Q: What does MACE-MPA-0 (a learned potential that was trained on PBE), at its own relaxed structure and not DFT's give for scacchite (Cl2Mn)?
A: The mean atomic volume is 30 Å3/atom.

Task: estimate the PET-MAD-S 1.6 (machine-learned potential) result for BaCa2Ga2Zn2 (R-3m, no. 166).
Answer: mean atomic volume 27 Å3/atom

Task: estimate the PBEsol result for YTiNO2 (I212121).
Answer: mean atomic volume 11 Å3/atom

Task: estimate the r2SCAN result for B3FrH12Sr (P21212, no. 18).
Answer: mean atomic volume 12 Å3/atom

Task: estimate the r2SCAN result for La2PtSe (R-3m, no. 166).
Answer: mean atomic volume 29 Å3/atom

Q: What does r2SCAN give for CuLa2O5Y (P21/m, no. 11)?
A: The mean atomic volume is 17 Å3/atom.

Q: What does r²SCAN+rVV10 give for CoSb2Y6 (P-62m, no. 189)?
A: The mean atomic volume is 27 Å3/atom.

Task: estimate the OFR2 result for Al3RhRu3Ta (Amm2, no. 38).
Answer: mean atomic volume 14 Å3/atom

Task: estimate the PBEsol result for AgS2Ti (P63/mmc, no. 194).
Answer: mean atomic volume 18 Å3/atom

Task: estimate the PBEsol result for NiWSe4 (P2/c).
Answer: mean atomic volume 18 Å3/atom

Task: estimate the r2SCAN result for ClH2IO2Sr2 (P3m1, no. 156).
Answer: mean atomic volume 21 Å3/atom

Task: estimate the r2SCAN result for CdMgSSe2Zn (P21, no. 4).
Answer: mean atomic volume 25 Å3/atom